Simulation summary

With HSE, we obtain for Ra5Ta4O15 (radium tantalum oxide) in P-3m1, No. 164 a magnetic moment of 0.00 μB per formula unit. Calculations on GdZnGe (gadolinium zinc germanide) in P63/mmc, No. 194 with PBE+U yield a magnetic moment of 0.00 μB per formula unit. Calculations on Eu3Ga5 intermetallic in Cmcm, No. 63 with r²SCAN yield a magnetic moment of 0.00 μB per formula unit. Calculations on V12Ni intermetallic in R-3m, No. 166 with revTPSS yield a magnetic moment of 0.99 μB per formula unit. With r2SCAN+rVV10, we obtain for KAu5 intermetallic in P6/mmm, No. 191 a magnetic moment of 0.00 μB per formula unit. With r2SCAN+U, we obtain for Mg3FeO4 in I4/mcm a magnetic moment of 0.00 μB per formula unit. With r2SCAN+rVV10, we obtain for Y2GeI2 in P-3m1, No. 164 a magnetic moment of 0.00 μB per formula unit. Calculations on Zr2Co2Ag intermetallic in Immm, No. 71 with HSEsol (remark: another spin order may be lower) yield a magnetic moment of 1.01 μB per formula unit. Calculations on K3AuO2 in P42/mnm with GGA-PBE yield a magnetic moment of 0.00 μB per formula unit. Calculations on Pu2SOH2 in P-4m2, No. 115 with HSE12s (remark: another spin order may be lower) yield a magnetic moment of 10.00 μB per formula unit. With r²SCAN, we obtain for Cr2Ga3 intermetallic in P4/m, No. 83 a magnetic moment of 0.00 μB per formula unit. With GGA-PBEsol, we obtain for TaCr2S6 in C2/m (remark: other calculations of this phase find no net moment) a magnetic moment of 5.00 μB per formula unit. With r²SCAN, we obtain for VGa intermetallic in I41/amd, No. 141 a magnetic moment of 0.00 μB per formula unit. Calculations on YAgO2 (yttrium silver oxide) in R-3m, No. 166 with r2SCANh yield a magnetic moment of 0.00 μB per formula unit. With r²SCAN, we obtain for CdCoTa2O7 in Ima2 a magnetic moment of 0.00 μB per formula unit. Calculations on Ti2MnPt2CuIn2 in P-4m2 with HSE (remark: another spin order may be lower) yield a magnetic moment of 3.7 μB per formula unit. With r2SCAN+rVV10, we obtain for Cs2SrMnI2Br4 in I4/mmm, No. 139 (remark: another spin order may be lower) a magnetic moment of 5.0 μB per formula unit. With r²SCAN, we obtain for magnesium hydroxybromide (Mg(OH)Br) in P3m1, No. 156 a magnetic moment of 0.00 μB per formula unit. Calculations on boron nitride (BN) in Pbam, No. 55 with HSE06+D3 yield a magnetic moment of 0.00 μB per formula unit. With GGA-PBEsol, we obtain for MgRuO4Cl in C2/m, No. 12 (remark: another spin order may be lower) a magnetic moment of 1.00 μB per formula unit. Calculations on Sc5Si4 (scandium silicide) in Pnma, No. 62 with r²SCAN (remark: the magnetic order is undecided) yield a magnetic moment of 1.33 μB per formula unit. Calculations on FeHfI3Cl3 in Pmn21 with r2SCAN+rVV10 yield a magnetic moment of 0.00 μB per formula unit. With r2SCAN+rVV10, we obtain for Cs2Pd2RhS4 (cesium palladium rhodium sulfide) in Fmmm, No. 69 a magnetic moment of 1.00 μB per formula unit. With r2SCAN+rVV10, we obtain for Na2Mn2S3 in C2/c a magnetic moment of 0.00 μB per formula unit. Calculations on Li2YS2 in P-3m1 with r2SCAN+rVV10 yield a magnetic moment of 0.00 μB per formula unit. With r²SCAN, we obtain for AgMg2AlSe4 (silver magnesium aluminum selenide) in I-42m, No. 121 a magnetic moment of 0.00 μB per formula unit. With GGA-PBE, we obtain for CoNiAl intermetallic in Cm, No. 8 (remark: another spin order may be lower) a magnetic moment of 0.76 μB per formula unit. With HSE, we obtain for Cd4Mn2Se3Te3 in Pm, No. 6 (remark: another spin order may be lower) a magnetic moment of 10.00 μB per formula unit. Calculations on Zr6FeAl2 intermetallic in P-62m, No. 189 with r2SCAN+rVV10 yield a magnetic moment of 0.00 μB per formula unit. Calculations on Sc6Ga2BC in Fm-3m with GGA-PBEsol yield a magnetic moment of 0.00 μB per formula unit. With r2SCAN+rVV10, we obtain for RbThSbSe in R3m, No. 160 a magnetic moment of 0.00 μB per formula unit. With rev-vdW-DF2, we obtain for Ac2O2Te5 in Cmcm a magnetic moment of 0.00 μB per formula unit.